| Crystal | Symmetry | Theory | Remark | ΔHf [eV/atom] | expt. |
|---|---|---|---|---|---|
| CsK2NbO4 | I-42m, #121 | DFT-r2SCAN | - | -2.4 | - |
| β-trigermanium tetranitride | P63/m, #176 | DFT-PBEsol | - | -0.2 | Ge3N4 (phase not stated): formation enthalpy = -61.9 kJ/mol (298 K) |
| Ca8P5Br | I-4, #82 | DFT-r2SCAN | - | -1.5 | - |
| CoCuAu4Sn8 | P-1 | DFT-PBEsol | - | -0.2 | - |
| ordered Sn0.5GeSi1.5C | Cm, #8 | MACE-MPA-0 (machine-learned potential) | doubtful: it relaxed to a cell whose proportions differ from the given one's by over 8% | 0.4 | - |
| BaNi2P2 | I4/mmm, #139 | DFT-r2SCAN | - | -0.9 | - |
| Y5CuAu4 | P4/mmm, #123 | DFT-r2SCAN | - | -0.8 | - |
| BeCdHgTe3 | Cm | DFT-r2SCAN | - | -0.4 | - |